Calculations on Ta6RhNi [Pm-3, No. 200] with HSE12 yield a cell volume V (8 atoms) of 132.3 Å³.
With DFT-PBE, we obtain for In4PN3 [P-43m, No. 215] a cell volume V (8 atoms) of 147.0 Å³.
With MACE-MPA-0 (machine-learned potential), we obtain for inverse perovskite La3InO a cell volume V of 129.9 Å³ and a number of atoms in the cell of 5.
Calculations on In4GaAlSb6 [Cm, No. 8] with PET-MAD-S 1.6 (machine-learned potential) yield a cell volume V (Z = 2) of 791.4 Å³.
With DFT-PBE, we obtain for LaPt3B [P6/mmm, No. 191] a cell volume V (Z = 2) of 171.9 Å³.
With PET-OMat-S (machine-learned potential), we obtain for NiW3 [Fm-3m, No. 225] a cell volume V (Z = 4) of 240.6 Å³.
With r2SCAN+rVV10, we obtain for NaZn2Bi2 [I4/mmm, No. 139] a cell volume V (10 atoms) of 261.4 Å³ and a volume per atom of 26.14 Å³.
With SCAN, we obtain for face-centered cubic palladium a cell volume V of 59.52 Å³ and a number of atoms in the cell of 4.
Calculations on Mg16NS15 [Fmm2] with r2SCANh yield a cell volume V of 2808 Å³ and a number of atoms in the cell of 128.
Calculations on PtSb4 [Ccce, No. 68] with revTPSS yield a cell volume V of 492.8 Å³, a number of atoms in the cell of 20 and a volume per atom of 24.64 Å³.
Calculations on Rb2SF4Cl2 [I4/m, No. 87] with HSE03 yield a cell volume V (Z = 2) of 446.9 Å³.
Calculations on Eu3Al2Ge4 [C2/m, No. 12] with DFT-r2SCAN yield a cell volume V (Z = 2) of 412.4 Å³.